orthorhombic intermetallic Ti$_{5}$Ag (Cmmm) by HSE (remark: doubtful: it includes the strain energy of another functional's geometry) => heat of formation 0.11 eV atom⁻¹
tetragonal intermetallic BaTi$_{30}$Tc$_{28}$ (P4/mmm) by r²SCAN => heat of formation -0.47 eV atom⁻¹
tetragonal intermetallic Ca$_{3}$AgIn$_{2}$ (P4/mmm) by MACE-MPA-0 (machine-learned potential) => heat of formation -0.42 eV atom⁻¹
cubic intermetallic ZrCoNiZn (F$\bar{4}$3m) by HSE => heat of formation -0.17 eV atom⁻¹
hexagonal titanium copper carbide Ti$_{2}$CuC (P6$_{3}$/mmc) by r2SCAN+SOC => heat of formation -0.50 eV atom⁻¹
monoclinic potassium cerium hafnium sulfide K$_{3}$Ce$_{2}$HfS$_{6}$ (C2/m) by r2SCAN+rVV10 => heat of formation -1.96 eV atom⁻¹
orthorhombic intermetallic SrAg (Pnma) by r²SCAN => heat of formation -0.29 eV atom⁻¹
YAu3O6 (C2/m) by MACE-MPA-0+D3(BJ) (machine-learned potential) => heat of formation -1.11 eV atom⁻¹
monoclinic RbNaGe$_{2}$O$_{5}$ (P2$_{1}$) by HSE => heat of formation -1.79 eV atom⁻¹
monoclinic ordered TaZr$_{0.25}$Ti$_{0.75}$Si (C2/m) by r²SCAN => heat of formation -0.53 eV atom⁻¹
Cu2HgHfS3Se (Cm) by r²SCAN => heat of formation -0.73 eV atom⁻¹
orthorhombic niobium tungsten boride Nb$_{3}$W$_{2}$B$_{6}$ (Cmmm) by r²SCAN => heat of formation -0.67 eV atom⁻¹
orthorhombic Cs$_{2}$CaI$_{3}$Cl (Immm) by GGA-PBEsol => heat of formation -1.92 eV atom⁻¹
tetragonal intermetallic Ac$_{2}$MgGa$_{7}$ (P$\bar{4}$m2) by r²SCAN => heat of formation -0.54 eV atom⁻¹
VPt (Pm-3m) by r2SCAN+rVV10 => heat of formation -0.38 eV atom⁻¹
tetragonal KO2 (I4/mmm) by HSE06+D3 => heat of formation -0.92 eV atom⁻¹; vs observed: formation enthalpy = -0.9843 eV/atom (298.15 K)
SrAgZn2Al (Imm2) by SCAN (remark: doubtful: it includes the strain energy of another functional's geometry) => heat of formation -0.28 eV atom⁻¹
rhombohedral platinum cobalt lead oxide PtCoPb$_{2}$O$_{6}$ (R$\bar{3}$) by HSE (remark: doubtful: it includes the strain energy of another functional's geometry) => heat of formation -0.81 eV atom⁻¹
orthorhombic zinc indium tin phosphide ZnIn$_{2}$SnP$_{4}$ (Pmn2$_{1}$) by r2SCAN+rVV10 => heat of formation -0.30 eV atom⁻¹
orthorhombic ordered Hf$_{0.5}$Ti$_{0.5}$VN$_{2}$ (Pmm2) by PET-OMat-S (machine-learned potential) => heat of formation -1.39 eV atom⁻¹
orthorhombic palladium platinum telluride Pd$_{14}$PtTe (Amm2) by r²SCAN => heat of formation -0.04 eV atom⁻¹
EuCdBi2 (I4/mmm) by r2SCAN+rVV10 => heat of formation -0.60 eV atom⁻¹
rhombohedral intermetallic Pt$_{2}$AuSn$_{4}$ (R$\bar{3}$m) by r²SCAN => heat of formation -0.42 eV atom⁻¹
orthorhombic ordered K$_{0.5}$Li$_{0.5}$YSe$_{2}$ (Cmcm) by r2SCAN+rVV10 => heat of formation -1.99 eV atom⁻¹